DFT results

- 2H-AgAlO₂: PBE+D3 unit-cell volume (8 atoms) 89.14 Å³
- cubic KTaO₃: DFT (PBEsol) unit-cell volume (Z = 1) 63.56 Å³
- cubic YCuPdIn in F-43m: DFT (PBEsol) unit-cell volume (16 atoms) 292.2 Å³
- Zn3Sn5Ge2P6 in I-43m: r2SCAN meta-GGA unit-cell volume 1540 Å³, number of formula units Z 4
- hexagonal ZrAgGa in P-62m: r2SCAN meta-GGA unit-cell volume (Z = 3) 166.5 Å³, volume per atom 18.50 Å³
- LaSc2NO2 in P-3m1: MACE-MPA-0 (machine-learned potential) unit-cell volume 78.70 Å³, number of formula units Z 1
- orthorhombic YZr₃ in Pmm2: rMS-RPBEl unit-cell volume 101.6 Å³, number of atoms in the cell 4
- tetragonal ZrNb₃ in P4/mmm: r2SCAN meta-GGA unit-cell volume 231.7 Å³, number of atoms in the cell 12
- Ti2CN in Pmmn: r²SCAN+SOC unit-cell volume (8 atoms) 78.33 Å³
- zinc blende ZnSe in F-43m: r²SCAN+rVV10 unit-cell volume 179.9 Å³, number of atoms in the cell 8
- rhombohedral ordered Ga₀.₅Sc₀.₂₅Al₀.₂₅N in R3m: DFT (PBEsol) unit-cell volume (hexagonal axes, 24 atoms) 230.3 Å³, volume per atom 9.595 Å³
- cubic SnSiO₄ in F-43m: DFT (PBE) unit-cell volume 548.8 Å³, number of formula units Z 4, volume per atom 22.87 Å³